Simulation summary

1. FePt2 (I41/amd), spins ferromagnetic: rMS-RPBEl DOS near EF (about ±0.4 eV) 0.713 states/eV per atom, spin polarization near EF -29.61 %, max. atomic spin moment ms 3.287 μB
2. Ni3CuPdSc (R3m): HSE06 DOS near EF (about ±0.4 eV) 0.560 states/eV per atom, highest phonon frequency at q = 0 for the cell used in the calculation 355.3 1/cm, energy relative to the composition-weighted average of ScPdNi4 and ScPdCu4 in their F-43m forms -6.401 meV per atom